Simulation summary

| Formula | Symmetry | System | Theory | Result |
|---|---|---|---|---|
| Ba3MgSb2O9 | P-3m1 | at 600 K | r2SCAN meta-GGA | wavenumber below which vibrational modes carry 50% of the heat current 61 1/cm; wavenumber below which vibrational modes carry 90% of the heat current 208 1/cm |
| Rb4Mg3H10 | Cmce | - | r2SCAN meta-GGA | m*_DOS (electrons) 0.90 m_e; effective DOS N_c (T = 300 K) 2.1e+19 cm⁻³; energy separation to the next conduction band 0.32 eV; hole mass 2.2 m_e; m_h* (DOS) 3.2 m_e; N_v at 300 K 1.4e+20 cm⁻³ |